DFT results

DFT-r2SCAN run on FeIr3Al4 (P4/mmm) finished: volume of the conventional unit cell (8 atoms) = 103.2 Å³